Computed values

cubic perovskite lithium barium hydride; r²SCAN, with polar phonons by Feynman's polaron; mass of the electrons' large polaron 0.513 mₑ; mass of the holes' large polaron 0.510 mₑ
NaHg2ScO4 in P2/m, monoclinic; DFT (r2SCAN); mass of the electrons' large polaron 0.706 mₑ; Fröhlich coupling α of the electrons 1.60; binding of the electrons' large polaron 95.7 meV; Fröhlich coupling α of the holes 2.66; binding of the holes' large polaron 162.5 meV
ZnGa2Se4 (zinc gallium selenide) in P-42m, tetragonal; r²SCAN+rVV10, with polar phonons by Feynman's polaron; mass of the electrons' large polaron 0.178 mₑ
K2SiP2 in Ibam, orthorhombic; r²SCAN+rVV10, with polar phonons by Feynman's polaron; mass of the electrons' large polaron 1.005 mₑ
ilmenite sodium bismuthate in R-3, rhombohedral; r²SCAN, with polar phonons by Feynman's polaron; mass of the electrons' large polaron 0.515 mₑ
Zn2SnSe4 in I-4, tetragonal; r²SCAN+rVV10, with polar phonons by Feynman's polaron; mass of the electrons' large polaron 0.161 mₑ